Compound & Space group & Theory & Result \\
\hline
orthorhombic sodium thioarsenate & No. 31 & PET-MAD-S 1.6 (machine-learned potential) & unit cell volume 431.8 Å³; number of formula units Z 2 \\
monoclinic NbP2Se7 & No. 12 & r²SCAN+rVV10 & unit cell volume 1062 Å³; number of formula units Z 4; volume per atom 26.55 Å³ \\
tetragonal RuPdNi2Si2 & No. 99 & r²SCAN & unit cell volume 73.41 Å³; number of formula units Z 1; volume per atom 12.23 Å³ \\
orthorhombic HfNF & No. 43 & r²SCAN & unit cell volume (Z = 16) 588.0 Å³; volume per atom 12.25 Å³ \\
rhombohedral zinc silicon nitride & No. 166 & GGA-PBE & unit cell volume (hexagonal axes, 12 atoms) 105.5 Å³ \\
orthorhombic BaSbO2Br & No. 63 & r²SCAN & unit cell volume 448.4 Å³; number of atoms in the cell 20 \\
tetragonal Fe8Ti3O16 & No. 122 & r²SCAN+U & unit cell volume 1233 Å³; number of atoms in the cell 108 \\
RhAu2Al6 & I4/mmm & r²SCAN & unit cell volume 316.8 Å³; number of atoms in the cell 18; volume per atom 17.60 Å³ \\
cubic K2CrBr6 & No. 225 & r²SCAN+U+rVV10 & unit cell volume 1049 Å³; number of atoms in the cell 36 \\
trigonal GeAs4Te7 & No. 164 & r²SCAN+rVV10 & unit cell volume (12 atoms) 333.5 Å³ \\
tetragonal Sr2MnO3Cl & No. 129 & r²SCAN+U & unit cell volume 220.6 Å³; number of formula units Z 2 \\
Heusler MnFe2Al & No. 225 & MACE-MPA-0 (machine-learned potential) & unit cell volume (16 atoms) 186.1 Å³ \\
Cd2Fe3Si & R-3m & HISS & unit cell volume (hexagonal axes, Z = 3) 278.7 Å³; volume per atom 15.48 Å³ \\
Th2As2Se & P-3m1 & GGA-PBEsol & unit cell volume (Z = 1) 133.1 Å³ \\
monoclinic Sr2ZnCd3Pb2Si2 & No. 5 & HSE06 & unit cell volume 514.5 Å³; number of formula units Z 2 \\
VInF3 & Pm-3m & SevenNet-0 (machine-learned potential) & unit cell volume (Z = 1) 79.98 Å³ \\
hexagonal ZrSn2 & No. 180 & r²SCAN & unit cell volume 204.8 Å³; number of formula units Z 3 \\
tetragonal Nb2Ni & No. 140 & TM & unit cell volume (Z = 4) 185.2 Å³; volume per atom 15.44 Å³ \\
Hf2V2SiGe & Fmm2 & GGA-PBEsol & unit cell volume 379.9 Å³; number of formula units Z 4; volume per atom 15.83 Å³ \\
tetragonal Li2HgSnTe4 & No. 121 & HSE06+D3 & unit cell volume (Z = 2) 486.4 Å³; volume per atom 30.40 Å³ \\
Co3IrGe4 & C2/m & GGA-PBEsol & unit cell volume (16 atoms) 217.5 Å³; volume per atom 13.59 Å³ \\
rhombohedral CaHgPdF6 & No. 148 & r²SCAN & unit cell volume (hexagonal axes) 874.3 Å³; number of atoms in the cell 54 \\
cubic TaGe & No. 225 & GGA-PBEsol & unit cell volume (Z = 4) 140.5 Å³; volume per atom 17.56 Å³ \\
orthorhombic Sr2GaAsTe5 & No. 36 & r²SCAN+rVV10 & unit cell volume (Z = 4) 1138 Å³ \\
rhombohedral Pb4Sn3Se2Te5 & No. 160 & GGA-PBEsol & unit cell volume (hexagonal axes, 42 atoms) 1299 Å³ \\
cubic BeCd3Te4 & No. 215 & PET-MAD-S 1.6 (machine-learned potential) & unit cell volume (Z = 1) 251.9 Å³ \\
tetragonal CrMn2GaN & No. 131 & SevenNet-l3i5 (machine-learned potential) & unit cell volume (Z = 2) 110.4 Å³; volume per atom 11.04 Å³ \\
orthorhombic ScRhSi & No. 62 & r²SCAN & unit cell volume (12 atoms) 190.8 Å³; volume per atom 15.90 Å³ \\
MoO(PO4) & Cc & r²SCAN+U & unit cell volume (Z = 4) 346.9 Å³; volume per atom 12.39 Å³ \\
rhombohedral Mo7Co6 & No. 166 & GGA-PBEsol & unit cell volume (hexagonal axes) 496.2 Å³; number of atoms in the cell 39 \\
rhombohedral PbSnSeTe & No. 160 & GGA-PBE & unit cell volume (hexagonal axes) 383.5 Å³; number of formula units Z 3; volume per atom 31.96 Å³ \\
orthorhombic TaMoRuCo5 & No. 25 & SevenNet-0 (machine-learned potential) & unit cell volume 99.63 Å³; number of formula units Z 1 \\